Computed values

* C4H5N3O2 in P1: r²SCAN+D3(BJ) unit cell volume 130.0 Å³, number of atoms in the cell 14
* La3Cu3Bi4 in I-43d: HSEsol unit cell volume 986.8 Å³, number of formula units Z 4
* Ga2AsBi in P3m1: DFT (LDA) unit cell volume (4 atoms) 107.0 Å³, volume per atom 26.76 Å³
* MgZnO2 in Cmmm: SevenNet-l3i5+D3(BJ) (machine-learned potential) unit cell volume 201.0 Å³, number of formula units Z 4, volume per atom 12.56 Å³
* elpasolite Cs2NaYbCl6: mBEEF unit cell volume 1240 Å³, number of formula units Z 4
* Ag2Sc2TeSe3 in Fmm2: DFT (PBE) unit cell volume (32 atoms) 946.4 Å³
* K3PrSb2O6 in P-3m1: DFT (r2SCAN) unit cell volume (Z = 1) 238.0 Å³
* Ir3Ni2 in C2/m: HISS unit cell volume 124.8 Å³, number of formula units Z 2
* MgCdSi2As4 in Pc: r²SCANh unit cell volume 377.6 Å³, number of formula units Z 2, volume per atom 23.60 Å³
* Hf2MnAl3 in R-3m: DFT (r2SCAN) unit cell volume (hexagonal axes, Z = 3) 304.7 Å³
* YNiAl in P-62m: DFT (r2SCAN) unit cell volume (9 atoms) 162.5 Å³
* HfVGe in I4/mmm: DFT (r2SCAN) unit cell volume 197.2 Å³, number of atoms in the cell 12, volume per atom 16.43 Å³
* cubic perovskite lead metastannate in Pm-3m: DFT (PBEsol) unit cell volume 67.69 Å³, number of formula units Z 1
* CoNiP in P4/nmm: r²SCAN+rVV10 unit cell volume (6 atoms) 65.13 Å³
* TiMoGeC3 in P3m1: MS-B86bl unit cell volume (12 atoms) 153.2 Å³, volume per atom 12.77 Å³
* KFeTe2 in C2/c: PET-OMat-S (machine-learned potential) unit cell volume (Z = 4) 530.3 Å³